First-principles data

GW (G0W0 from r²SCAN) predicts that ZnMg15O16 [P4/mmm] has a Z(VBM) of 0.80, a quasiparticle weight at the conduction band minimum of 0.86 and a theoretical Eg^SOC of 7.42 eV.